Calculated properties

Crystal  Symmetry  Method  Strongest infrared line wavenumber [cm⁻¹]  Highest infrared intensity among the vibrational modes [km/mol]  Combined IR intensity of all vibrational modes [km/mol]  Highest infrared-active longitudinal optical mode frequency [cm⁻¹]
Sr₄OCl₆  P6₃mc  r2SCAN+rVV10 and r2SCAN  390  732  2583  425
FeBi₁₂O₂₀  I222  r2SCAN+U and HSE06  301  2882  34994  650
PdAgF₃  P2₁/m  DFT (r2SCAN)  513  492  859  579
Cs2LiScI6  P-3m1  r2SCAN+rVV10 and r2SCAN  234  757  1645  306
IrSc₂O₆  P4₂/mnm  r2SCAN and HSE06  552  4264  15542  780
Li2GeF6  P321  DFT (r2SCAN)  597  441  2459  683
La6IrO12  R-3  r2SCAN and HSE06  316  5873  21249  639
Pd₂OF₂  I4₁/amd  DFT (r2SCAN)  419  387  958  703
Bi₂CaO₆  P3̄1m  DFT (r2SCAN)  443  3100  5710  595
CuCa₄P₃  P6₃/mmc  DFT (r2SCAN)  321  1458  3896  363
Pt₄SeS₃  P4̄m2  DFT (r2SCAN)  104  97.1  221  460
melilite-type Be₂Y₂SiO₇  -  DFT (r2SCAN)  975  1379  9758  1101
orthorhombic RhLaO₃  -  DFT (r2SCAN)  541  785  3671  609
Ca₃GeN₃  R3̄  DFT (r2SCAN)  584  1959  6824  681
Ca2CuZn2As3  P63/mmc  DFT (r2SCAN)  194  1117  2400  245
Be₃N₂  Ia3̄  DFT (r2SCAN)  699  3637  5676  1070
HfBaF₆  Cmme  DFT (r2SCAN)  444  483  2294  557
InYBa₂S₅  Cmc2₁  r2SCAN+rVV10 and r2SCAN  180  686  3538  359
CdCu₂GeS₄  I4̄2m  DFT (r2SCAN)  359  553  1739  388
SrNi2(PO4)2  P-1  r2SCAN+U and HSE06  1042  993  7960  1169
KIO₃  R3c  DFT (r2SCAN)  717  1652  2414  812
HgAg₄Si₂S₇  Cc  DFT (r2SCAN)  423  886  4767  576
K₃VO₈  I4̄2m  DFT (r2SCAN)  570  876  2842  945
Mn(SCN)2  C2/m  r2SCAN+rVV10 and HSE06  2141  3232  3906  2202
Ca₄SrTe₅  I4/mmm  r2SCAN+rVV10 and r2SCAN  151  1512  2466  222
MgCrF5  C2/c  r2SCAN+U and HSE06  607  669  2332  760
V₂Bi₄O₁₁  P1̄  DFT (r2SCAN)  717  3714  22118  955
CaNiSi2O6  C2/c  r2SCAN+U and HSE06  873  1068  7010  1128
Ti₃HfO₈  P1̄  DFT (r2SCAN)  372  3286  18612  842
CaZnC₂O₆  R3̄  DFT (r2SCAN)  1410  5996  7728  1568
Sn₂O₅S  P4̄2₁c  DFT (r2SCAN)  1089  2099  6888  1164
BaIn₂P₄O₁₄  C2/c  DFT (r2SCAN)  936  2078  14447  1243